{"formula": "HfTiNi2Sn2", "sg": "Pm", "xc": "r²SCAN", "first-neighbor distance r(Ni–Sn) [Å]": 2.53, "first-neighbor distance r(Ti–Ni) [Å]": 2.55, "first-neighbor distance r(Hf–Ni) [Å]": 2.61}
{"formula": "PtSrSi3", "sg": "I4mm", "xc": "r²SCAN", "first-neighbor distance r(Pt–Si) [Å]": 2.43, "first-neighbor distance r(Sr–Si) [Å]": 3.22}
{"formula": "Sr3Ru2Ge7", "sg": "Cmmm", "xc": "r²SCAN", "first-neighbor distance r(Ru–Ge) [Å]": 2.42, "first-neighbor distance r(Sr–Ge) [Å]": 3.13}
{"formula": "MnMoWNb", "sg": "F-43m", "xc": "r²SCAN", "first-neighbor distance r(Nb–Mn) [Å]": 2.69, "first-neighbor distance r(Nb–Mo) [Å]": 2.69, "first-neighbor distance r(W–Mo) [Å]": 2.69}
{"formula": "AlCu3", "sg": "Pnma", "xc": "r²SCAN", "first-neighbor distance r(Cu–Al) [Å]": 2.51}
{"formula": "C11H9ClN4O4", "sg": "P-1", "xc": "r2SCAN+rVV10", "first-neighbor distance r(C–Cl) [Å]": 1.73}
{"formula": "Al3Cr2V4C3", "sg": "C2/c", "xc": "r²SCAN", "first-neighbor distance r(Cr–C) [Å]": 2.00, "first-neighbor distance r(V–C) [Å]": 2.00, "first-neighbor distance r(Cr–Al) [Å]": 2.67}
{"formula": "MoCsHP2O9", "sg": "P21/c", "xc": "r²SCAN", "first-neighbor distance r(H–O) [Å]": 1.02, "first-neighbor distance r(P–O) [Å]": 1.49, "first-neighbor distance r(Mo–O) [Å]": 1.70, "first-neighbor distance r(Cs–O) [Å]": 3.13}
{"formula": "SrV2O6 (strontium metavanadate)", "sg": "C222", "xc": "r²SCAN", "first-neighbor distance r(V–O) [Å]": 1.63, "first-neighbor distance r(Sr–O) [Å]": 2.55}
{"formula": "C15H30O4", "sg": "P1", "xc": "r2SCAN+rVV10", "first-neighbor distance r(H–O) [Å]": 0.97, "first-neighbor distance r(C–H) [Å]": 1.09, "first-neighbor distance r(C–O) [Å]": 1.42}
{"formula": "Rh2Mg3Ca", "sg": "P6/mmm", "xc": "r²SCAN", "first-neighbor distance r(Mg–Rh) [Å]": 2.64, "first-neighbor distance r(Ca–Rh) [Å]": 3.12}
{"formula": "Zn9Ni2La", "sg": "I41/amd", "xc": "r²SCAN", "first-neighbor distance r(Ni–Zn) [Å]": 2.48, "first-neighbor distance r(La–Zn) [Å]": 3.26}
{"formula": "Ga3FeBa", "sg": "Pm-3m", "xc": "r²SCAN", "first-neighbor distance r(Fe–Ga) [Å]": 2.37, "first-neighbor distance r(Ba–Ga) [Å]": 3.35}
{"formula": "Ag3Au5", "sg": "Pmm2", "xc": "r²SCAN", "shortest Au–Au bond length [Å]": 2.88, "shortest Ag–Ag bond length [Å]": 2.89, "first-neighbor distance r(Ag–Au) [Å]": 2.89}
{"formula": "CsBiMo2O8 (cesium bismuth molybdate)", "sg": "P-3", "xc": "r²SCAN", "first-neighbor distance r(Mo–O) [Å]": 1.72, "first-neighbor distance r(Bi–O) [Å]": 2.32, "first-neighbor distance r(Cs–O) [Å]": 3.27}
{"formula": "Hf5CN4", "sg": "R-3m", "xc": "r²SCAN", "first-neighbor distance r(Hf–C) [Å]": 2.26, "first-neighbor distance r(Hf–N) [Å]": 2.26}